DFT-PBEsol run on LaInSe2 [Pm] finished: unit cell volume = 101.9 Å³, number of atoms in the cell = 4
PET-OMAD-S (machine-learned potential) run on Ba2AgP [R-3m] finished: unit cell volume (hexagonal axes) = 441.3 Å³, number of atoms in the cell = 12
DFT-r2SCAN run on Rh2BiSb [P2_1/c] finished: unit cell volume = 320.8 Å³, number of formula units Z = 4
r²SCAN+rVV10 run on ordered Cd0.8Zn0.2Te [I-4] finished: unit cell volume (20 atoms) = 663.8 Å³
DFT (LDA) run on SnGe [Pmma] finished: unit cell volume = 113.6 Å³, number of formula units Z = 2
DFT-r2SCAN run on Nb4Mo [I4/m] finished: unit cell volume (10 atoms) = 174.8 Å³
DFT-PBEsol run on BaAgSn [P6_3/mmc] finished: unit cell volume (6 atoms) = 188.0 Å³, volume per atom = 31.34 Å³
vdW-DF-C09 run on Pb3SiSn4 [Cm] finished: unit cell volume (Z = 2) = 574.1 Å³, volume per atom = 35.88 Å³
DFT-r2SCAN run on LuHf3Rh2 [Fmm2] finished: unit cell volume (Z = 4) = 482.4 Å³
DFT-PBE run on cubic perovskite KNiF3 finished: unit cell volume (5 atoms) = 66.71 Å³, volume per atom = 13.34 Å³
DFT-HSE06 run on PbCl2-type ThS2 [Pnma] finished: unit cell volume (Z = 4) = 267.8 Å³
r²SCAN+U run on NiFe2(PO4)3 [R-3c] finished: unit cell volume (hexagonal axes, 108 atoms) = 1287 Å³, volume per atom = 11.92 Å³